Calculated properties

## orthorhombic As1 Ga1 O4 [#20]
DFT-LDA results
cell volume (Z = 4): 331.1 Å³

## monoclinic O3 S1 Sr1 [#11]
GGA-PBEsol results
cell volume: 139.0 Å³
number of atoms in the cell: 10
volume per atom: 13.90 Å³